When Hf₂GaC (space group P6₃/mmc, no. 194) is calculated with GGA-PBEsol, the conventional cell volume is 127.3 Å³ and the number of atoms in the cell is 8.
We ran rev-vdW-DF2 on NiGeO2 (space group P4/nmm) and found that its conventional cell volume (Z = 2) is 101.8 Å³.
When Sr2SnSe5 (space group P21212) is calculated with vdW-DF3-opt2, the conventional cell volume is 1711 Å³ and the number of formula units Z is 8.
We ran GGA-PBEsol on Ba₃Sc₄O₉ (space group R-3, no. 148) and found that its conventional cell volume (hexagonal axes, 48 atoms) is 680.2 Å³ and its volume per atom is 14.17 Å³.
We ran GGA-PBEsol on ErPdSn (space group P-62m) and found that its conventional cell volume is 189.7 Å³ and its number of formula units Z is 3.
When Hf2TiN3 (space group I4/mmm) is calculated with r²SCAN, the conventional cell volume is 132.4 Å³ and the number of formula units Z is 2.
When CaIrF₆ (space group R-3, no. 148) is calculated with r²SCAN, the conventional cell volume (hexagonal axes, Z = 3) is 358.3 Å³.
We ran BEEF-vdW on SrCuSi (space group P6₃/mmc, no. 194) and found that its conventional cell volume (Z = 2) is 139.4 Å³.
We ran r²SCAN on MoMn₄OsZn₂C (space group Pmmm, no. 47) and found that its conventional cell volume (Z = 1) is 117.8 Å³ and its volume per atom is 13.09 Å³.
We ran GGA-PBE on TiTaC₂ (space group R-3m, no. 166) and found that its conventional cell volume (hexagonal axes) is 257.3 Å³ and its number of atoms in the cell is 24.
We ran GGA-PBEsol on Ca2MgZn3 (space group R-3m) and found that its conventional cell volume (hexagonal axes, 18 atoms) is 376.5 Å³.
We ran GGA-PBEsol on IrPb₂ (space group Fm-3m, no. 225) and found that its conventional cell volume (Z = 4) is 285.4 Å³ and its volume per atom is 23.78 Å³.
When Pb₂ZnSeTe₂ (space group I-4m2, no. 119) is calculated with GGA-PBEsol, the conventional cell volume is 442.2 Å³ and the number of atoms in the cell is 12.
When NiTaO4 (space group I-4m2) is calculated with r2SCAN+rVV10 (remark: doubtful: a missing or small moment may come from starting with too little spin, or none), the conventional cell volume is 135.9 Å³ and the number of formula units Z is 2.
We ran PET-MAD-S 1.6 (machine-learned potential) on Ga₃AlN₃P (space group P3m1, no. 156) and found that its conventional cell volume is 105.2 Å³ and its number of atoms in the cell is 8.
When YHTe (space group P-6m2) is calculated with r²SCAN, the conventional cell volume (3 atoms) is 58.86 Å³ and the volume per atom is 19.62 Å³.
When Mg₅La₂Sc (space group I4/mmm, no. 139) is calculated with r²SCAN, the conventional cell volume (16 atoms) is 428.3 Å³.
We ran r2SCAN+rVV10 on K₂Ga₃Se₄ (space group P-6m2, no. 187) and found that its conventional cell volume (Z = 2) is 491.4 Å³.
We ran rSCAN on rock-salt SnTe (space group Fm-3m) and found that its conventional cell volume (Z = 4) is 259.3 Å³.
When HfCoSi (space group R-3m, no. 166) is calculated with SevenNet-l3i5 (machine-learned potential), the conventional cell volume (hexagonal axes) is 294.0 Å³ and the number of formula units Z is 6.
We ran r2SCAN+rVV10 on MgHg₃Zn₂O₆ (space group P3m1, no. 156) and found that its conventional cell volume (Z = 1) is 169.4 Å³.
We ran r²SCAN on YNbN₂ (space group P6₃/mmc, no. 194) and found that its conventional cell volume (Z = 2) is 97.38 Å³.
We ran BLYP+D3(BJ) on In3AlP3As (space group Aem2) and found that its conventional cell volume is 807.5 Å³ and its number of atoms in the cell is 32.
We ran MACE-MPA-0 (machine-learned potential) on Ti2TaGe3 (space group P2/m) and found that its conventional cell volume (Z = 1) is 96.93 Å³ and its volume per atom is 16.16 Å³.